DFT results

crystal & symmetry & system & functional & total magnetic moment per atom [μB per atom] \\
\hline
monoclinic TlAg$_{2}$ReBr$_{8}$ & P2/m, #10 & - & r²SCAN+rVV10 & 0.00 \\
CrSbF6 & R-3 & +3% shear strain between [1-100] and [0001] & PBEsol & 0.38 \\